Calculated properties

trigonal TmCrTeO6 in P-31c, temperature: 300 K by r²SCAN+U → upper cut-off frequency enclosing 50% of the integrated spectral thermal conductivity κ(ω) 70 cm⁻¹, upper cut-off frequency enclosing 90% of the integrated spectral thermal conductivity κ(ω) 203 cm⁻¹
trigonal bismuth tellurium iodide in P3m1, temperature: 600 K by r²SCAN+rVV10 → upper cut-off frequency enclosing 50% of the integrated spectral thermal conductivity κ(ω) 30 cm⁻¹, upper cut-off frequency enclosing 90% of the integrated spectral thermal conductivity κ(ω) 58 cm⁻¹
rhombohedral MgRh2SnO6 in R3, temperature: 600 K by r2SCAN → upper cut-off frequency enclosing 50% of the integrated spectral thermal conductivity κ(ω) 76 cm⁻¹, upper cut-off frequency enclosing 90% of the integrated spectral thermal conductivity κ(ω) 151 cm⁻¹
tetragonal ZnV2O4 in I41/a, temperature: 300 K by r²SCAN+U → upper cut-off frequency enclosing 50% of the integrated spectral thermal conductivity κ(ω) 70 cm⁻¹, upper cut-off frequency enclosing 90% of the integrated spectral thermal conductivity κ(ω) 200 cm⁻¹
trigonal CaMgNiF6 in P-31c, temperature: 300 K by r²SCAN+U → upper cut-off frequency enclosing 50% of the integrated spectral thermal conductivity κ(ω) 71 cm⁻¹, upper cut-off frequency enclosing 90% of the integrated spectral thermal conductivity κ(ω) 200 cm⁻¹
trigonal Ba3Te2Se in P-3m1, temperature: 600 K by r²SCAN+rVV10 → upper cut-off frequency enclosing 50% of the integrated spectral thermal conductivity κ(ω) 47 cm⁻¹, upper cut-off frequency enclosing 90% of the integrated spectral thermal conductivity κ(ω) 83 cm⁻¹
monoclinic BYF in C2/m, temperature: 300 K by r2SCAN → upper cut-off frequency enclosing 50% of the integrated spectral thermal conductivity κ(ω) 62 cm⁻¹, upper cut-off frequency enclosing 90% of the integrated spectral thermal conductivity κ(ω) 243 cm⁻¹
spinel CdCr2O4 in Fd-3m, at 600 K by r²SCAN+U → upper cut-off frequency enclosing 50% of the integrated spectral thermal conductivity κ(ω) 80 cm⁻¹, upper cut-off frequency enclosing 90% of the integrated spectral thermal conductivity κ(ω) 283 cm⁻¹